Simulation summary

r2SCAN run on Ba3Pt4Ge4 in Immm finished: E_above_hull = 111 meV atom⁻¹, cohesive energy per atom = 4.86 eV/atom, electronic density of states at the Fermi level N(EF) = 0.50 per eV per atom, bare electronic specific heat coefficient γ = 13.1 mJ/(mol K²), mass per unit volume = 9.44 g/cc, formation energy with SOC = -0.805 eV/atom
a learned potential, quasi-harmonic to first order, at constant pressure, on a structure that the potential relaxed and DFT didn't run on Ta3Ir2Si3 in Cmcm finished: molar heat capacity Cp at 300 K using a machine-learning force field = 179.2 J/(mol K)
r2SCAN run on Hf2Cu7 in C2/m finished: E_above_hull = 0.0 meV atom⁻¹, cohesive energy per atom = 4.61 eV/atom, electronic density of states at the Fermi level N(EF) = 0.56 per eV per atom, bare electronic specific heat coefficient γ = 11.79 mJ/(mol K²), mass per unit volume = 10.95 g/cc, formation energy with SOC = -0.169 eV/atom
r2SCAN run on Ca3Ir4Si4 in I-43m finished: CV at 50 K = 68 J/(mol K), CV at 100 K = 148 J/(mol K), CV at 200 K = 221 J/(mol K), CV at 298 K = 246 J/(mol K), CV at 600 K = 266 J/(mol K), CV at 1000 K = 272 J/(mol K)
PBEsol+DMFT run on cubic perovskite BaNbO3 in Pm-3m, +0.5% biaxial strain in the (111) plane finished: Sommerfeld coefficient = 4.545 mJ/(mol K²)
PBEsol+DMFT run on Nb2Co in P-3m1, (0001) plane strained biaxially by -2% finished: Sommerfeld coefficient = 19.170 mJ/(mol K²)
r2SCAN run on RhPdAuBi in F-43m finished: E_above_hull = 118 meV atom⁻¹, cohesive energy per atom = 3.86 eV/atom, electronic density of states at the Fermi level N(EF) = 0.74 per eV per atom, bare electronic specific heat coefficient γ = 7.00 mJ/(mol K²), mass per unit volume = 14.41 g/cc, formation energy with SOC = 0.013 eV/atom
r2SCAN run on Al3PAsSb in P3m1 finished: lowest zone-centre optic mode frequency (negative when imaginary) = 59.04 cm⁻¹, average linear CTE at 300 K = 4.144 ppm/K, linear thermal expansion coefficient perpendicular to the c axis at 300 K = 4.401 ppm/K, CTE ∥ c at 300 K = 3.631 ppm/K, Gruneisen gamma at 300 K = 0.586, heat capacity at constant pressure (300 K) = 131.34 J/(mol K)
r2SCAN run on SrNiPdAs2 in I4/mmm finished: E_above_hull = 0.0 meV atom⁻¹, cohesive energy per atom = 4.07 eV/atom, electronic density of states at the Fermi level N(EF) = 0.45 per eV per atom, bare electronic specific heat coefficient γ = 5.30 mJ/(mol K²), mass per unit volume = 7.28 g/cc
PBEsol+DMFT run on ordered Ta0.5Nb0.5Co2 in P-3m1 finished: Sommerfeld coefficient = 19.215 mJ/(mol K²)
PBEsol+DMFT run on Sr2Cu2O5 in Pbam finished: Sommerfeld coefficient = 3.294 mJ/(mol K²)
r2SCAN run on Mg3Au4Al4 in Immm finished: E_above_hull = 66 meV atom⁻¹, cohesive energy per atom = 3.48 eV/atom, electronic density of states at the Fermi level N(EF) = 0.30 per eV per atom, bare electronic specific heat coefficient γ = 7.9 mJ/(mol K²), mass per unit volume = 7.93 g/cc, formation energy with SOC = -0.492 eV/atom